DFT results

We ran r²SCAN on ZnS (P63mc) (at 600 K) and found that its phonon frequency at which cumulative κ_lat reaches 50% of the total is 54 cm^-1 and its phonon frequency at which cumulative κ_lat reaches 90% of the total is 123 cm^-1.
When YZr4S8 (R-3m) is calculated with r²SCAN, the modulus of rigidity is 41.5 GPa, the tensile modulus is 102 GPa, the Poisson's ratio (μ) is 0.22, the calculated density is 4.00 g/cc, the B is 58.8 GPa and the universal anisotropy index (5G_V/G_R + K_V/K_R − 6) is 0.80.
When YGa2 on InGaAs2(001) is calculated with r²SCAN, the specific interfacial energy is 0.07 J/m².
When non-crystalline Fe79Si7B14 is calculated with r²SCAN (remark: a learned potential made the glass), the mass density (ρ) is 7.20 g/cc.